Calculated properties

Crystal  Space group  Functional  Result
Bi2LiNaSe4  R-3m, no. 166  r²SCAN+rVV10  unit cell volume (hexagonal axes) 603.1 Å³; number of atoms in the cell 24
Sn2SrAs2  C2/m, no. 12  PBEsol  unit cell volume (Z = 2) 271.0 Å³; volume per atom 27.10 Å³
CePbLiSe3  P21/m, no. 11  r²SCAN+rVV10  unit cell volume (Z = 2) 320.6 Å³
NaCl-type GaTe  -  PET-MAD-S 1.6 (machine-learned potential)  unit cell volume 201.4 Å³; number of formula units Z 4
cubic VCaO3  Pm-3m, no. 221  PBE  unit cell volume 55.04 Å³; number of formula units Z 1
NbCu2  I4/mmm  PBEsol  unit cell volume (Z = 2) 80.71 Å³
α-VBiPbO5  -  r2SCAN  unit cell volume (16 atoms) 258.0 Å³; volume per atom 16.12 Å³
Al3InPAsSb2  Amm2  HSE06  unit cell volume (16 atoms) 425.1 Å³; volume per atom 26.57 Å³
GaHgAsS  R3m, no. 160  r2SCAN  unit cell volume (hexagonal axes) 289.8 Å³; number of formula units Z 3; volume per atom 24.15 Å³
PbNa2GeS4  C2/m, no. 12  PET-OMat-S (machine-learned potential)  unit cell volume (Z = 2) 359.9 Å³
Pu2C3-type Ce2C3  -  r2SCAN  unit cell volume 593.2 Å³; number of formula units Z 8
tetragonal LaC2  -  PBE  unit cell volume 102.6 Å³; number of formula units Z 2
HfSe2  I-42d, no. 122  PET-OMat-S (machine-learned potential)  unit cell volume (Z = 4) 423.4 Å³
Al6NiCoRu  P3m1, no. 156  PBE  unit cell volume (9 atoms) 142.0 Å³
Ge2SeS3  Pc, no. 7  r2SCAN  unit cell volume 303.7 Å³; number of formula units Z 2
Cu5Ag6Co  Immm, no. 71  PBEsol  unit cell volume 336.1 Å³; number of atoms in the cell 24
BaB2HfO6  R-3, no. 148  LC-ωPBE  unit cell volume (hexagonal axes, Z = 3) 388.0 Å³
TlSe-type GaInTe2  I4/mcm, no. 140  r2SCAN  unit cell volume 494.9 Å³; number of formula units Z 4
IrBaSi  P4/nmm, no. 129  r²SCAN+rVV10  unit cell volume (6 atoms) 167.9 Å³
Mo4S2Te3Se3  Pm, no. 6  rVV10  unit cell volume 269.5 Å³; number of formula units Z 1
AsS2  P-3m1, no. 164  r²SCAN+D3(BJ)  unit cell volume 59.82 Å³; number of formula units Z 1; volume per atom 19.94 Å³
Ge3Si  P3m1, no. 156  GFN1-xTB (tight binding)  unit cell volume 189.7 Å³; number of formula units Z 2
Cr5W11  Pm, no. 6  r2SCAN  unit cell volume (16 atoms) 237.4 Å³; volume per atom 14.84 Å³
Pd5ScSi  P4/mmm, no. 123  MS-PBEl  unit cell volume 108.0 Å³; number of formula units Z 1
InGa5N6  R3, no. 146  GFN1-xTB (tight binding)  unit cell volume (hexagonal axes, 36 atoms) 488.0 Å³
SnSi7  I-42m, no. 121  LDA  unit cell volume (16 atoms) 342.3 Å³
Mn3FeP4  Pm  r2SCAN  unit cell volume (8 atoms) 96.48 Å³
CuCoRhTa  F-43m, no. 216  AM05  unit cell volume (Z = 4) 208.6 Å³
W  -  LDA  unit cell volume (2 atoms) 30.71 Å³
CuCoMn2Sb2  R3m, no. 160  PET-OMat-S (machine-learned potential)  unit cell volume (hexagonal axes, Z = 3) 317.4 Å³
AgSb2F12  P-1  rVV10  unit cell volume (15 atoms) 217.2 Å³; volume per atom 14.48 Å³
GaSi2N2  P-3m1, no. 164  PBEsol  unit cell volume (10 atoms) 140.3 Å³